DFT results

Compound; Symmetry; Theory; Result
In4Ga3P3As4; R3m; GGA-PBEsol; "unit-cell volume (hexagonal axes) 1034 Å³; number of formula units Z 3"
NiTiTe2; Cmce, No. 64; r²SCAN+rVV10; unit-cell volume (32 atoms) 725.1 Å³